Simulation summary

## MgP<sub>2</sub> [Cmce, no. 64]
r2SCAN meta-GGA results
bulk over shear modulus: 1.53
longitudinal sound speed: 7.06 km/s
transverse sound speed: 4.17 km/s
mean sound speed: 4.62 km/s
Debye temperature: 518 K
minimum lattice thermal conductivity: 1.2 W/(m K)

## Y6PN2S3 [C2/m]
r2SCAN meta-GGA results
remark: metallic, and in good metals electrons carry most of the heat
bulk over shear modulus: 1.46
longitudinal sound speed: 6.49 km/s
transverse sound speed: 3.89 km/s
mean sound speed: 4.30 km/s
Debye temperature: 478 K
minimum lattice thermal conductivity: 1.1 W/(m K)

## Ir<sub>2</sub>Fe [Cmcm, no. 63]
r2SCAN meta-GGA results
remark: metallic, and in good metals electrons carry most of the heat
bulk over shear modulus: 1.98
longitudinal sound speed: 5.13 km/s
transverse sound speed: 2.82 km/s
mean sound speed: 3.15 km/s
Debye temperature: 392 K
minimum lattice thermal conductivity: 1.1 W/(m K)

## BaCrCuAs2 [I-4m2, tetragonal]
r2SCAN meta-GGA results
remark: metallic, and in good metals electrons carry most of the heat
bulk over shear modulus: 2.02
longitudinal sound speed: 4.02 km/s
transverse sound speed: 2.20 km/s
mean sound speed: 2.45 km/s
Debye temperature: 260 K
minimum lattice thermal conductivity: 0.59 W/(m K)

## Ag<sub>6</sub>ScY [C2/m, no. 12]
r2SCAN meta-GGA results
remark: metallic, and in good metals electrons carry most of the heat
bulk over shear modulus: 3.17
longitudinal sound speed: 3.90 km/s
transverse sound speed: 1.84 km/s
mean sound speed: 2.07 km/s
Debye temperature: 231 K
minimum lattice thermal conductivity: 0.59 W/(m K)

## La6ZnGe2S14 [P3]
r2SCAN meta-GGA results
bulk over shear modulus: 2.08
longitudinal sound speed: 4.78 km/s
transverse sound speed: 2.58 km/s
mean sound speed: 2.88 km/s
Debye temperature: 299 K
minimum lattice thermal conductivity: 0.67 W/(m K)

## CuZr<sub>2</sub>Sc [I4/mmm, no. 139]
r2SCAN meta-GGA results
remark: metallic, and in good metals electrons carry most of the heat
bulk over shear modulus: 2.08
longitudinal sound speed: 5.03 km/s
transverse sound speed: 2.72 km/s
mean sound speed: 3.03 km/s
Debye temperature: 332 K
minimum lattice thermal conductivity: 0.79 W/(m K)

## Ag<sub>4</sub>Mg<sub>6</sub>Y [P-6m2, no. 187]
r2SCAN meta-GGA results
remark: metallic, and in good metals electrons carry most of the heat
bulk over shear modulus: 3.34
longitudinal sound speed: 4.14 km/s
transverse sound speed: 1.92 km/s
mean sound speed: 2.16 km/s
Debye temperature: 233 K
minimum lattice thermal conductivity: 0.59 W/(m K)